Simulation summary

Task: estimate the HSE06 result for GeBi2Te4 (R-3m, rhombohedral).
Answer: computed band gap 1.05 eV
In the lab, it shows a band gap of 0.18 eV.